CaAs (space group P-62m) by r2SCAN+rVV10 → net moment 0.00 μB/formula unit
HgInGaS4 (space group I-4) by r2SCAN+rVV10 → net moment 0.00 μB/formula unit
Nb3CrC4 (space group Pm-3m) by hybrid DFT (HSE06) (remark: another spin order may be lower) → net moment 2.34 μB/formula unit
B20 MnSi (space group P213) by DFT (PBEsol) → net moment 0.92 μB/formula unit
beta-MnS by AM05 (remark: in its own antiferromagnetic order) → net moment 0.00 μB/formula unit
Mg8NbPd40Sb7 (space group I4/mmm) by DFT (r2SCAN) → net moment 0.00 μB/formula unit
L21 Pd2HfGa by optB88-vdW → net moment 0.00 μB/formula unit
CaLa2S4 (space group I-42d) by DFT (PBE) → net moment 0.00 μB/formula unit
La2MgCrO6 (space group C2/m) by r2SCAN+U → net moment 0.00 μB/formula unit
Fe6IrPtAl8 (space group I4/mmm) by DFT (PBEsol) (remark: doubtful; another spin order may be lower) → net moment 3.01 μB/formula unit
Hf3P2 (space group Pnma) by DFT (r2SCAN) → net moment 0.00 μB/formula unit
GdNi2SiH (space group Cmcm) by DFT (r2SCAN) → net moment 0.00 μB/formula unit
3C-SiC by DFT (r2SCAN) → net moment 0.00 μB/formula unit
LaTiAl2O6 (space group P4/mmm) by DFT (PBEsol) (remark: another spin order may be lower) → net moment 1.0 μB/formula unit
AcCuTeO6 (space group P312) by PBEsol+SOC (remark: other calculations of this phase find no net moment) → net moment 1.99 μB/formula unit
Ge2Sb2Se5 (space group P-3m1) by optB86b-vdW → net moment 0.00 μB/formula unit